Crystal	Symmetry	Method	Remark	Result
ScC	No. 12	DFT-r2SCAN	-	formation energy -0.54 eV/atom
Ru2GeTa	No. 123	DFT-r2SCAN	doubtful	volume per atom 14.8 Å³/atom
TaVC2	No. 174	DFT-PBEsol	-	formation energy -0.02 eV/atom
HfNb2CN2	No. 139	WC	-	computed band-gap energy 0.00 eV